compound	space group	theory	mean Bader charge on niobium atoms [e]	mean Bader charge on vanadium atoms [e]	mean Bader charge on silicon atoms [e]
hexagonal Nb3V2Si3	P6_3/mcm	r²SCAN	0.79	0.80	-1.33